Computed values

Calculations on BaMg₂V₂O₈ (I4₁/acd) (at 300 K) with DFT-r2SCAN yield a frequency ω at which the normalized cumulative κL of 100 nm grains reaches 50% of 71 1/cm and a frequency ω at which the normalized cumulative κL of 100 nm grains reaches 90% of 292 1/cm.
Calculations on marcasite-type RuTe2 (Pnnm) (at 300 K) with DFT-r2SCAN yield a frequency ω at which the normalized cumulative κL of 100 nm grains reaches 50% of 98 1/cm and a frequency ω at which the normalized cumulative κL of 100 nm grains reaches 90% of 163 1/cm.
With r2SCAN+rVV10, we obtain for MgCdTe₂ (Pmn2₁) (at 300 K) a frequency ω at which the normalized cumulative κL of 100 nm grains reaches 50% of 38 1/cm and a frequency ω at which the normalized cumulative κL of 100 nm grains reaches 90% of 80 1/cm.
Calculations on clerite (MnSb₂S₄) (at 300 K) with DFT-r2SCAN yield a frequency ω at which the normalized cumulative κL of 100 nm grains reaches 50% of 44 1/cm and a frequency ω at which the normalized cumulative κL of 100 nm grains reaches 90% of 99 1/cm.
With r2SCAN+rVV10, we obtain for Ba₄Ga₄SnSe₁₂ (P4̄2₁c) (at 300 K) a frequency ω at which the normalized cumulative κL of 100 nm grains reaches 50% of 32 1/cm and a frequency ω at which the normalized cumulative κL of 100 nm grains reaches 90% of 80 1/cm.
Calculations on NaSi₂N₃ (Cmc2₁) (at 300 K) with DFT-r2SCAN yield a frequency ω at which the normalized cumulative κL of 100 nm grains reaches 50% of 166 1/cm and a frequency ω at which the normalized cumulative κL of 100 nm grains reaches 90% of 447 1/cm.
Calculations on calcium ferrite (CaFe₂O₄) (at 600 K) with r2SCAN+U yield a frequency ω at which the normalized cumulative κL of 100 nm grains reaches 50% of 110 1/cm and a frequency ω at which the normalized cumulative κL of 100 nm grains reaches 90% of 260 1/cm.
With r2SCAN+rVV10, we obtain for Cs₂NiP₂S₆ (P2₁/c) (at 300 K) a frequency ω at which the normalized cumulative κL of 100 nm grains reaches 50% of 37 1/cm and a frequency ω at which the normalized cumulative κL of 100 nm grains reaches 90% of 148 1/cm.
With r2SCAN+rVV10, we obtain for Rb2Pt3S4 (Fmmm) (at 600 K) a frequency ω at which the normalized cumulative κL of 100 nm grains reaches 50% of 63 1/cm and a frequency ω at which the normalized cumulative κL of 100 nm grains reaches 90% of 161 1/cm.